First-principles data

According to HSE06, Ca2LaYIr2Zn2 (space group C2) has a cell volume (32 atoms) of 770.9 Å³. At the HSE06 level, Ti₃WAl₂ (space group P-3m1, no. 164) shows a cell volume V of 94.84 Å³ and a number of formula units Z of 1. According to r²SCAN, CaPd4Ti2O13 (space group P-1) has a volume of the unit cell (Z = 1) of 244.2 Å³. According to r²SCAN, Sr₂Pt₂H (space group P-6m2, no. 187) has a cell volume V of 120.1 Å³ and a number of formula units Z of 1. At the r²SCAN level, Na₂Sn₃ (space group Fdd2, no. 43) shows a volume of the unit cell (Z = 8) of 1165 Å³. At the SevenNet-l3i5 (machine-learned potential) level, SiO₂ (space group P6₃22, no. 182) shows a conventional cell volume of 195.2 Å³ and a number of formula units Z of 4. At the LDA level, C16 Zr₂Ni shows a unit cell volume (12 atoms) of 206.5 Å³ and a volume per atom of 17.21 Å³. According to r²SCAN, Y₄P₃Bi (space group Pm-3m, no. 221) has a unit cell volume of 201.0 Å³ and a number of formula units Z of 1.